DFT results

We ran PBEsol, on the structure from r2SCAN+U on rhombohedral YCr(BO3)2 [R-3, No. 148] and found that its PBEsol high-frequency dielectric constant is 4.22.